First-principles data

At the r²SCAN level, Nb<sub>2</sub>NiAl<sub>3</sub> (P6<sub>3</sub>/mmc, #194) shows a unit cell volume of 177.4 Å³ and a number of formula units Z of 2.